First-principles data

We ran r²SCAN on CaPtIn (Pnma) and found that its shear modulus G is 28.5 GPa, its Young's modulus E is 76.6 GPa, its Poisson's ratio ν is 0.34, its ρ is 8.65 g/cm^3, its inverse volume compressibility is 80.7 GPa and its universal anisotropy index (5G_V/GR + KV/KR − 6) is 0.60.